DFT results

BaSc2Sn3 [P-3m1] | r2SCAN | unit cell volume: 360.6 Å³ | number of atoms in the cell: 12
RuBi4Cl2 [I4/m] | HSE06+D3 | unit cell volume (28 atoms): 853.6 Å³
Hf2Ir2Co2InGa [P-4m2] | r2SCAN | unit cell volume: 124.2 Å³ | number of atoms in the cell: 8
RbNa2AuO2 [Pnnm] | LDA+U | unit cell volume: 211.8 Å³ | number of formula units Z: 2
Ti2TaNbC4 [Cm] | PBEsol | unit cell volume (16 atoms): 167.7 Å³ | volume per atom: 10.48 Å³
Zr2Cu2As3 [R-3m] | r2SCAN | unit cell volume (hexagonal axes): 379.3 Å³ | number of formula units Z: 3
NdYZn2As2O2 [R3m] | r2SCAN | unit cell volume (hexagonal axes): 434.2 Å³ | number of formula units Z: 3 | volume per atom: 18.09 Å³
Hg2CdSeTe2 [P3m1] | PBEsol | unit cell volume (Z = 1): 195.5 Å³
wurtzite-stannite Cu2ZnGeS4 [Pmn21] | r2SCAN | unit cell volume (Z = 2): 296.5 Å³
Ti6GaN [R-3] | r2SCAN | unit cell volume (hexagonal axes): 364.3 Å³ | number of atoms in the cell: 24
ZrRuS [F-43m] | r2SCAN | unit cell volume (Z = 4): 209.5 Å³
NaLuCu6O8 [Pm-3] | r²SCAN+U | unit cell volume (Z = 1): 168.3 Å³